| formula | space group | case | functional | result |
|---|---|---|---|---|
| Cu2HgSiS4 | Pc, no. 7 | +3% shear strain between [001] and [010] | HSE06 | softest optical mode frequency at q = 0 (negative if unstable) 40.59 cm⁻¹ |
| In3NAs2 | P3m1, no. 156 | - | r²SCAN | softest optical mode frequency at q = 0 (negative if unstable) 28.21 cm⁻¹ |
| Zn3SnTe4 | I-42m | - | PET-OMAD-S (machine-learned potential) | softest optical mode frequency at q = 0 (negative if unstable) 29.39 cm⁻¹ |
| Ca2Sn3Al | Cm, no. 8 | - | MACE-MPA-0 (machine-learned potential) | softest optical mode frequency at q = 0 (negative if unstable) 46.21 cm⁻¹ |
| TaW2CN2 | C2, no. 5 | at 5 GPa | r²SCAN | softest optical mode frequency at q = 0 (negative if unstable) 186.8 cm⁻¹ |
| Ru2CuAl3 | Cmmm, no. 65 | - | r²SCAN | softest optical mode frequency at q = 0 (negative if unstable) 138.8 cm⁻¹ |
| YTi2N3 | P-3m1, no. 164 | - | HSE06 | softest optical mode frequency at q = 0 (negative if unstable) 157.4 cm⁻¹ |
| MgCdSe2 | R3m, no. 160 | - | r²SCAN | softest optical mode frequency at q = 0 (negative if unstable) 29.97 cm⁻¹ |
| Rb4HClBr2 | P2/m | -2% uniaxial strain along [001] | PBEsol | softest optical mode frequency at q = 0 (negative if unstable) 33.98 cm⁻¹ |
| Ca6SeS5 | P-62m | - | PET-OMat-S+D3(BJ) (machine-learned potential) | softest optical mode frequency at q = 0 (negative if unstable) 123.9 cm⁻¹ |
| Y4LiZn | P4/mmm | - | MACE-MPA-0 (machine-learned potential) | softest optical mode frequency at q = 0 (negative if unstable) 63.23 cm⁻¹ |
| EuMg2Au | Cmcm, no. 63 | - | r²SCAN | softest optical mode frequency at q = 0 (negative if unstable) 51.47 cm⁻¹ |
| SnPbSi | P-3m1 | - | MACE-MPA-0 (machine-learned potential) | softest optical mode frequency at q = 0 (negative if unstable) 23.07 cm⁻¹ |
| LiTaPtZn | F-43m, no. 216 | - | PBEsol | softest optical mode frequency at q = 0 (negative if unstable) 162.0 cm⁻¹; Δn (ne − no) 0.000 |
| MgLa2 | Cmcm, no. 63 | +0.5% biaxial strain in the (001) plane | r²SCAN | softest optical mode frequency at q = 0 (negative if unstable) 27.24 cm⁻¹ |
| AgZnVO4 | I-4, no. 82 | -0.8% biaxial strain in the (100) plane | HISS | softest optical mode frequency at q = 0 (negative if unstable) 68.55 cm⁻¹ |
| In2Ga2SSe3 | Pm | -2% biaxial strain in the (001) plane | r2SCAN+D3(BJ) | softest optical mode frequency at q = 0 (negative if unstable) 48.71 cm⁻¹ |
| silver copper sulfide (AgCuS) | Cmcm, no. 63 | - | PBEsol | softest optical mode frequency at q = 0 (negative if unstable) 34.15 cm⁻¹ |
| TiSn2S4Se2 | P-3m1, no. 164 | - | rVV10 | softest optical mode frequency at q = 0 (negative if unstable) -94.83 cm⁻¹ |
| arsenic(III) chloride (AsCl3) | R-3, no. 148 | at 6 GPa | vdW-DF | softest optical mode frequency at q = 0 (negative if unstable) 73.54 cm⁻¹ |
| ScNi4Pb | Cmmm, no. 65 | - | HSE03 | softest optical mode frequency at q = 0 (negative if unstable) -43.23 cm⁻¹ |
| tetraarsenic triselenide (As4Se3) | R-3m, no. 166 | +0.75% uniaxial strain along [1-100] | rev-vdW-DF2 | softest optical mode frequency at q = 0 (negative if unstable) 36.63 cm⁻¹ |
| Ta10MoW | C2/m | +1.5% biaxial strain in the (001) plane | EAM (force field) | softest optical mode frequency at q = 0 (negative if unstable) 72.28 cm⁻¹ |
| Y2RuNi3 | R-3m, no. 166 | - | PBEsol | softest optical mode frequency at q = 0 (negative if unstable) 111.8 cm⁻¹ |
| IrGa2 | Immm | - | PBEsol | softest optical mode frequency at q = 0 (negative if unstable) 110.8 cm⁻¹; total EPC strength λ 0.608; electron mean free path at 300 K 7.701 nm |
| TaTiNi2Ge4 | P4mm | at 10 GPa | PBEsol | softest optical mode frequency at q = 0 (negative if unstable) 111.2 cm⁻¹ |
| AgBC4P2N2 | Cmm2, no. 35 | - | PBEsol | softest optical mode frequency at q = 0 (negative if unstable) -28.81 cm⁻¹; ε∞ (isotropic average) 3.242; zero-frequency electronic refractive index (directional average) 1.801 |
| V5Cu | Cmmm, no. 65 | - | PBEsol | softest optical mode frequency at q = 0 (negative if unstable) 141.2 cm⁻¹ |
| Sr2Zn4AlGaGe2 | Amm2, no. 38 | - | PET-OMAD-S (machine-learned potential) | softest optical mode frequency at q = 0 (negative if unstable) 58.37 cm⁻¹ |
| LiSrP | P-6m2, no. 187 | -1.2% biaxial strain in the (11-20) plane | SG4 | softest optical mode frequency at q = 0 (negative if unstable) 139.1 cm⁻¹ |
| Ag4SrSb2 | R-3m, no. 166 | on the lattice of Ag4SrAs2 | PBEsol | softest optical mode frequency at q = 0 (negative if unstable) 63.75 cm⁻¹ |
| TiPtPd2 | P4/mmm, no. 123 | - | MACE-MPA-0 (machine-learned potential) | softest optical mode frequency at q = 0 (negative if unstable) 127.9 cm⁻¹ |